crystal  space group  system  method  remark  result
Na3LiTc2O6  C2/m  -  r2SCAN  -  V$_{zz}$(Li) 0.016 ×10²¹ V/m²; (V$_{xx}$ − V$_{yy}$)/V$_{zz}$ at the Li site 0.77; magnitude of e²qQ/h at the Li site 0.016 MHz; highest pure quadrupole resonance frequency of lithium 0.009 MHz; V$_{zz}$(Tc) 1.92 ×10²¹ V/m²; (V$_{xx}$ − V$_{yy}$)/V$_{zz}$ at the Tc site 0.08
Ca2SiB2O7  P-421m  -  r2SCAN  -  u$_{rms}$ of O along c at 298 K 0.068 Å; rms thermal displacement of O atoms normal to the c axis at 298 K 0.071 Å
14H-SiC  P3m1  -  r2SCAN  -  first-neighbor distance r(Si–C) 1.88 Å
SrLaAuSe3  Cmcm  -  r²SCAN+rVV10  -  centre of gravity of the occupied Se 4p states with respect to the top of the valence band -2.32 eV
F-43m GaSb(110) on P-4m2 CdZnTe2(100) [zincblende (110)], fit 2  -  -  r²SCAN+rVV10 with dielectric-dependent hybrid r²SCAN band edges  not checked against measurements  barrier height for holes going from GaSb to CdZnTe$_{2}$ 0.86 eV; barrier height for electrons going from CdZnTe$_{2}$ to GaSb -0.37 eV
ScGeSe$_{3}$  P$\bar{3}$1m  -  r²SCAN+rVV10  -  formation energy per atom -1.1 eV per atom
Pb$_{3}$TiO$_{4}$  Cm  -  r²SCAN+U+rVV10  -  cell volume per atom 17 A^3/atom
Hf$_{2}$CoNi$_{6}$(001) slab  C2/m  11.9 Å thick film  HISS  -  magnetic moment per atom 0.4 μ_B/atom
BaBeS$_{2}$  Ama2  -  HSE06  -  computed minimum direct band gap 3.91 eV; computed band gap with SOC 3.76 eV
YFe4Si2  Pnnm  (121) surface  r2SCAN  -  work function Φ 4.1 eV
Ag2AlCl6  C2/c  -  r²SCAN+rVV10  -  Ag-4d N(E$_{F}$) per eV per Ag atom 0.62; Al-3p N(E$_{F}$) per eV per Al atom 0.007; Cl-3p N(E$_{F}$) per eV per Cl atom 0.29
Tl$_{2}$MnAcCl$_{8}$  P$\bar{1}$  -  r²SCAN+U+rVV10  -  electron effective mass for density of states calculations 6.0 m_e; CB effective density of states at 300 K 3.7e+20 cm⁻³; ΔE to next CB (same spin) 2.42 eV; valence-band hole effective mass 3.4 m_e; DOS effective mass m*$_{DOS}$ (holes) 4.6 m_e; effective density of states for holes at T = 300 K 2.5e+20 cm⁻³
BaMnBr4  I41/amd  -  r²SCAN+U+rVV10  -  magnetic moment per atom 0.0 μ_B/atom
HfNb$_{2}$Re$_{3}$  P4/mmm  -  r2SCAN  -  magnitude of e²qQ/h at the Nb site 1.45 MHz; highest pure quadrupole resonance frequency of niobium 0.242 MHz
W$_{3}$Te$_{2}$Se$_{4}$  P$\bar{6}$m2  p-type conduction  r²SCAN with spin–orbit coupling  The undoped crystal's own electrons and holes change the coefficient by 10 μV/K or more up to 10¹⁸ per cm³ at 600 K and up to 10¹⁹ at 900 K, and the second set's often at heavier doping and lower temperature too. Those values, of which some even have their sign reversed, hang on the gap, and on giving electrons and holes the same relaxation time. r2SCAN usually makes a gap too narrow. HSE06 gives these bands a gap of 0.77 eV  absolute Seebeck coefficient S(T = 900 K) at doping level N = 1e+18 cm⁻³ -178 μV K⁻¹; absolute Seebeck coefficient S(T = 900 K) at doping level N = 1e+19 cm⁻³ 135 μV K⁻¹; absolute Seebeck coefficient S(T = 900 K) at doping level N = 1e+20 cm⁻³ 215 μV K⁻¹; absolute Seebeck coefficient S(T = 900 K) at doping level N = 1e+21 cm⁻³ 131 μV K⁻¹
Ho$_{4}$RuBr$_{5}$  P4$_{2}$/nnm  -  r²SCAN+rVV10 shifted to the HSE06 gap  4f levels left out  computed E$_{onset}$ − E$_{g}$ 0.21 eV; direct absorption edge (α = 10 μm⁻¹) 1.50 eV; direct optical absorption coefficient α at λ = 589 nm 27 per μm; ideal solar cell efficiency for a 0.5 μm thick absorber with direct absorption only 22.0 %